Computed values

- SiP2OF2 [P-1]: r²SCAN+rVV10 formation energy -2.16 eV per atom